DFT results

Task: estimate the HSE06 with spin–orbit coupling result for Ga0.375In0.625P/AlAs grown on Ga0.375In0.625P(001).
Answer: conduction band discontinuity ΔE_c (positive if higher in the second layer) 0.155 eV, valence band discontinuity ΔE_v (positive if higher in the first layer) 0.047 eV, theoretical band gap E_g of the first layer 1.714 eV and theoretical band gap E_g of the second layer 1.916 eV

Q: What does HSE06 with spin–orbit coupling give for GaAs0.375Sb0.625/In0.0625Al0.25Ga0.6875As0.4375Sb0.5625 on InP(001)?
A: The conduction band discontinuity ΔE_c (positive if higher in the second layer) is 0.193 eV, the valence band discontinuity ΔE_v (positive if higher in the first layer) is 0.162 eV, the theoretical band gap E_g of the first layer is 0.648 eV and the theoretical band gap E_g of the second layer is 1.00 eV.

Task: estimate the HSE06 with spin–orbit coupling result for Ge₀.₉₃₇₅Si₀.₀₆₂₅/Si grown on Si(001).
Answer: conduction band discontinuity ΔE_c (positive if higher in the second layer) -0.360 eV, valence band discontinuity ΔE_v (positive if higher in the first layer) 0.984 eV, theoretical band gap E_g of the first layer 0.498 eV and theoretical band gap E_g of the second layer 1.12 eV

Task: estimate the HSE06 with spin–orbit coupling result for Cd0.5Zn0.5Te/Cd0.375Zn0.625Te grown on Cd0.5Zn0.5Te(001).
Answer: conduction band discontinuity ΔE_c (positive if higher in the second layer) 0.0431 eV, valence band discontinuity ΔE_v (positive if higher in the first layer) -0.0341 eV, theoretical band gap E_g of the first layer 1.56 eV and theoretical band gap E_g of the second layer 1.56 eV

Task: estimate the HSE06 with spin–orbit coupling result for MgSe₀.₆₂₅S₀.₃₇₅/CdSe₀.₄₃₇₅S₀.₅₆₂₅ grown on InP(001).
Answer: conduction band discontinuity ΔE_c (positive if higher in the second layer) -1.332 eV, valence band discontinuity ΔE_v (positive if higher in the first layer) -0.657 eV, theoretical band gap E_g of the first layer 3.686 eV and theoretical band gap E_g of the second layer 1.697 eV

Task: estimate the a dielectric-dependent hybrid with spin–orbit coupling result for LaGaO₃/SrTiO₃ grown on SrTiO₃(001) (remark: this method failed a lab check: barrier for electrons).
Answer: conduction band discontinuity ΔE_c (positive if higher in the second layer) -2.007 eV

Task: estimate the HSE06 with spin–orbit coupling result for AlSb0.3125As0.6875/In0.125Ga0.875As0.875Sb0.125 grown on AlSb0.3125As0.6875(110).
Answer: conduction band discontinuity ΔE_c (positive if higher in the second layer) -0.591 eV, valence band discontinuity ΔE_v (positive if higher in the first layer) -0.325 eV, theoretical band gap E_g of the first layer 1.603 eV and theoretical band gap E_g of the second layer 0.687 eV

Task: estimate the HSE06 with spin–orbit coupling result for InP₀.₆₂₅As₀.₃₇₅/Zn₀.₁₂₅Cd₀.₆₈₇₅Mg₀.₁₈₇₅Se grown on GaSb(110) (remark: this method failed a lab check: barrier for electrons).
Answer: conduction band discontinuity ΔE_c (positive if higher in the second layer) 0.362 eV

Q: What does a dielectric-dependent hybrid with spin–orbit coupling give for Bi0.5La0.5AlO3/LaLu0.25Al0.75O3 grown on LaLu0.25Al0.75O3(001) (remark: this method failed a lab check: barrier for electrons)?
A: The conduction band discontinuity ΔE_c (positive if higher in the second layer) is 1.430 eV.

Q: What does HSE06 with spin–orbit coupling give for Ga₀.₃₇₅In₀.₆₂₅As/InP₀.₅₆₂₅As₀.₄₃₇₅ grown on InP(001)?
A: The conduction band discontinuity ΔE_c (positive if higher in the second layer) is 0.171 eV, the valence band discontinuity ΔE_v (positive if higher in the first layer) is 0.189 eV, the theoretical band gap E_g of the first layer is 0.536 eV and the theoretical band gap E_g of the second layer is 0.896 eV.

Task: estimate the HSE06 with spin–orbit coupling result for Cd₀.₃₇₅Hg₀.₆₂₅Te/CdTe₀.₈₇₅Se₀.₁₂₅ grown on CdTe(001).
Answer: conduction band discontinuity ΔE_c (positive if higher in the second layer) 0.609 eV, valence band discontinuity ΔE_v (positive if higher in the first layer) 0.323 eV, theoretical band gap E_g of the first layer 0.210 eV and theoretical band gap E_g of the second layer 1.14 eV

Q: What does a dielectric-dependent hybrid with spin–orbit coupling give for SrSn0.5Hf0.5O3/KTaO3 grown on SrSn0.5Hf0.5O3(001) (remark: this method failed a lab check: barrier for electrons)?
A: The conduction band discontinuity ΔE_c (positive if higher in the second layer) is -2.500 eV.

Q: What does HSE06 with spin–orbit coupling give for In0.125Al0.875As0.6875Sb0.3125/Al0.1875Ga0.8125As0.5625Sb0.4375 on InP(001)?
A: The conduction band discontinuity ΔE_c (positive if higher in the second layer) is -0.252 eV, the valence band discontinuity ΔE_v (positive if higher in the first layer) is -0.397 eV, the theoretical band gap E_g of the first layer is 1.584 eV and the theoretical band gap E_g of the second layer is 0.935 eV.

Q: What does HSE06 with spin–orbit coupling give for Ga₀.₃₇₅In₀.₆₂₅As/In₀.₃₇₅Ga₀.₆₂₅As₀.₃₁₂₅Sb₀.₆₈₇₅ grown on In₀.₆₂₅Al₀.₃₇₅As(001)?
A: The conduction band discontinuity ΔE_c (positive if higher in the second layer) is 0.499 eV, the valence band discontinuity ΔE_v (positive if higher in the first layer) is -0.641 eV, the theoretical band gap E_g of the first layer is 0.514 eV and the theoretical band gap E_g of the second layer is 0.371 eV.

Q: What does a dielectric-dependent hybrid with spin–orbit coupling give for SrTiO₃/BiSc₀.₇₅Al₀.₂₅O₃ grown on SrTiO₃(001) (remark: this method failed a lab check: barrier for electrons)?
A: The conduction band discontinuity ΔE_c (positive if higher in the second layer) is 0.686 eV.

Q: What does HSE06 with spin–orbit coupling give for Ga0.8125Al0.1875N/Ga0.0625Al0.9375N grown on Ga0.8125Al0.1875N(0001)?
A: The conduction band discontinuity ΔE_c (positive if higher in the second layer) is 1.02 eV, the theoretical band gap E_g of the first layer is 3.60 eV and the theoretical band gap E_g of the second layer is 5.03 eV.